| compound | symmetry | method | computed band-gap energy (Eg) in the PV cell [eV] |
|---|---|---|---|
| ordered Ga₀.₇₅Al₀.₂₅P | I4̄2m | HSE06, with r²SCAN's spin-orbit correction | 2.27 |